Calculations on ZnC2O4·4H2O (space group P3121) with r²SCAN+rVV10 yield a unit cell volume (Z = 3) of 532.4 Å³.

Calculations on Cd2O3Zn (space group P-3m1) with MACE-MPA-0 (machine-learned potential) yield a volume of the unit cell of 74.36 Å³ and a number of atoms in the cell of 6.